Simulation summary

1. amorphous Sb25Ge7Te68: r²SCAN+rVV10 (remark: a learned potential made the glass) vibrational entropy S_vib at 300 K 6.05 k_B per atom, ZPVE 17.1 meV atom⁻¹